crystal  symmetry  method  wire grid's extinction ratio at 365 nm [dB]  wire grid's transmittance at 365 nm [%]
InN2Zr4  Cmcm  Meep, on r2SCAN  25.6  65
F5O7V4  P1  Meep, on r2SCAN+U with the gap of HSE06  4.5  83